Calculated properties

At the r2SCAN with HSE06 band edges level, a missing yttrium atom in γ-yttrium disilicate shows an emission width at 300 K (electron capture at charge -2) of 0.82 eV.
At the DFT-r2SCAN level, Ga$_3$Ho (P6$_3$/mmc) shows an absorption of a small sphere in water (400 to 700 nm) of 9.6 μm²/μm³ and an absorption of a small sphere in water (700 to 1350 nm) of 3.0 μm²/μm³.
According to DFT-r2SCAN, ZnGeN2 (P21/c) (at 300 K) has a cubic forces at classical thermal displacements percent of harmonic of 14, a four phonon percent of heat carrying phonons scattering of 4 and a tunnelling percent of conductivity of 1.
According to MACE-MPA-0 (machine-learned potential), ScPrSi (I4/mmm) has a formation energy of -0.62 eV per atom.